Within r2SCAN+U, V3BO6 (space group Pnma) is found to have an elastic stiffness C44 of 127 GPa, an elastic stiffness C55 of 107 GPa and an elastic stiffness C66 of 97.6 GPa.

Ag5Sb (space group C2/m) was studied in DFT-r2SCAN, where its bulk elastic modulus equals 88 GPa.

Within DFT-r2SCAN, HfNiZn2 (space group Cmcm) is found to have a Fermi-level DOS projected onto Hf 5d orbitals (per eV per Hf atom) of 1.02, a Fermi-level DOS projected onto Ni 3d orbitals (per eV per Ni atom) of 0.37 and a Fermi-level DOS projected onto Zn 3d orbitals (per eV per Zn atom) of 0.017.

LaPuN3 (space group P-1) was studied in DFT-r2SCAN, where its valence-band effective DOS at 300 K equals 9.1e+19 cm^-3, its ΔE to next VB (same spin) equals 0.21 eV and its energy spacing ΔE between the α- and β-spin valence-band tops equals 0.36 eV.